First-principles data

r2SCAN gives PtSiS (space group Pca21) (remark: signs depend on the cell's orientation) a piezoelectric tensor component e$_{15}$ of 0.23 C/m², a piezoelectric tensor component e$_{24}$ of 0.09 C/m², a piezoelectric tensor component e$_{31}$ of 0.33 C/m², a piezoelectric tensor component e$_{32}$ of -0.14 C/m² and a piezoelectric tensor component e$_{33}$ of 0.01 C/m².

TM gives Fe3Ge (space group Pm-3m) (+2% biaxial strain in the (001) plane) a total magnetic moment per atom of 1.63 μB per atom. Measurements on unstrained Fe3Ge (cubic, Pm-3m) find a saturation moment per atom of 1.65 μB.

r²SCAN+U predicts that langasite-type Sr$_3$Fe$_3$SbSi$_2$O$_{14}$ has an EFG tensor eigenvalue V$_{zz}$ for Sr of -2.42 ×10²¹ V/m², a Sr-site field-gradient asymmetry parameter of 0.99, an absolute value of the nuclear quadrupole coupling constant of strontium of 17.9 MHz, a highest Sr NQR frequency of 2.73 MHz, an EFG tensor eigenvalue V$_{zz}$ for Fe of -6.53 ×10²¹ V/m² and a Fe-site field-gradient asymmetry parameter of 0.12.

PBEsol predicts that InAl5As6 (space group R3) has a compression modulus of 69 GPa.

r2SCAN predicts that the Nb-W-Mo compound Nb$_4$W$_5$Mo (space group No. 123) has a worst-axis ρ$_{0λ}$ of 10.3 ×10⁻¹⁶ Ω m².

r²SCAN shifted to the HSE06 gap gives Rb2Ba(CO3)2 (space group R-3m) a refractive index for 589 nm light polarised normal to the c axis of 1.63 and a refractive index along the c axis at 589 nm of 1.51.

HSE06 with spin–orbit coupling predicts that hole transport in yttrium tin selenide (Y$_2$SnSe$_4$) (space group No. 12) has a maximum PF/τ at 300 K of 3.3 ×10¹⁰ W/(m K² s), a maximum PF/τ at 600 K of 9.9 ×10¹⁰ W/(m K² s) and a maximum PF/τ at 900 K of 19 ×10¹⁰ W/(m K² s).

r²SCAN+U+rVV10 gives francium manganese bromide (Fr$_3$MnBr$_5$) (space group No. 140) a hull distance of 16 meV atom⁻¹, a ρ of 5.15 g/cc and a formation energy with SOC of -1.768 eV per atom.

DD-RSH-CAM gives phosphorus-site germanium ($\mathrm{Ge_{P}}$) in skutterudite iridium triphosphide (space group No. 204) a charge-state transition level (-/0) referenced to the VBM of 0.00 eV and a charge-state transition level (-/0) under the CBM of 0.51 eV.

HSE06 predicts that Sr4RhTaO8 (space group Cmmm) has a theoretical E$_g$^dir of 3.52 eV, a theoretical electronic band gap E$_g$ with SOC included of 3.51 eV and a theoretical direct gap E$_g$,dir with spin-orbit coupling included of 3.51 eV.

r2SCAN predicts that MnS$_2$ (manganese disulphide) (space group No. 227) has a plasma frequency of 0.21 eV, an RMS Fermi velocity of 1.54 ×10⁵ m/s and a charge-current spin polarization P$_j$ of -60 %.

r²SCAN+U predicts that Na$_2$Mn(PO$_4$)F (space group No. 14) has a hull distance of 0.0 meV atom⁻¹ and a ρ of 3.32 g/cc.

PBE0 gives potassium gallium tin selenide (KGaSnSe$_4$) (space group No. 23) (on the r2SCAN+rVV10 structure) a theoretical E$_g$^dir of 3.34 eV. When KGaSnSe4 (γ, cubic, Pa-3) is measured, the band gap is 2.1 eV.

WC gives Zr substituting for Cu in Cu2CdSiS4 (space group Pmn21) (25% Zr) (remark: doubtful) a net spin magnetisation per cell of 0.332 μB and a maximum atom-resolved spin moment of 0.122 μB.

r²SCAN with HSE06 band edges predicts that a phosphorus-on-zinc antisite ($\mathrm{P_{Zn}}$) in sodium zinc phosphide (NaZnP) (space group No. 129) (remark: further charges may be stable) has a ZPL energy for electron capture by the +1 charge state of 0.89 eV, a Franck-Condon shift d$_{FC}$ for capture of an electron by a center of charge +1 of 0.71 eV, an average phonon energy for electron capture in charge state +1 of 9 meV, a lower limit of the Huang-Rhys parameter for electron capture at q = +1 of 77.0 and a classical CC-diagram barrier to nonradiative electron trapping by a defect of charge +1 of 0.01 eV.

r²SCAN+rVV10 gives cesium promethium holmium sulfide (Cs$_3$PmHo$_2$S$_6$) (space group No. 12) a Bader partial charge averaged over Cs sites of 0.79 e, a Bader partial charge averaged over Pm sites of 1.96 e, a Bader partial charge averaged over Ho sites of 1.98 e and a Bader partial charge averaged over S sites of -1.38 e.